Cr₆RuRh₅ intermetallic [#71] | DFT-r2SCAN | largest on-site spin moment (sphere-integrated) 2.87 μB